Calculated properties

* C₁₉H₁₃BrO₃S [P-1, No. 2]: r2SCAN+rVV10 quadrupole coupling size (Br) 535 MHz, highest NQR line (Br) 268 MHz
* C₄H₁₂Br₄CuN₂ [C2/c, No. 15]: r2SCAN+rVV10 quadrupole coupling size (Cu) 80.5 MHz, highest NQR line (Cu) 41.4 MHz
* Ti5MoGa2 [P-4m2]: r²SCAN quadrupole coupling size (Ga) 3.98 MHz, highest NQR line (Ga) 2.05 MHz
* orthorhombic ZnSb [Pbca]: r2SCAN+rVV10 quadrupole coupling size (Sb) 365 MHz, highest NQR line (Sb) 103 MHz
* MoNi9In2 [P4/mmm]: r²SCAN quadrupole coupling size (In) 17.8 MHz, highest NQR line (In) 2.97 MHz
* V4Mo3Pd [P4/mmm]: r²SCAN quadrupole coupling size (Pd) 5.89 MHz, highest NQR line (Pd) 1.77 MHz
* ScNi₂Si₂ [I4/mmm, No. 139]: r²SCAN quadrupole coupling size (Ni) 1.58 MHz, highest NQR line (Ni) 0.791 MHz, field gradient Vzz (Si) 0.98 ×10²¹ V/m², field gradient's asymmetry (Si) 0.00
* CaCuMgF₆ [C2/c, No. 15]: r2SCAN+U quadrupole coupling size (Cu) 161 MHz, highest NQR line (Cu) 80.7 MHz, field gradient Vzz (Mg) -0.62 ×10²¹ V/m², field gradient's asymmetry (Mg) 0.59, quadrupole coupling size (Mg) 3.01 MHz, highest NQR line (Mg) 0.851 MHz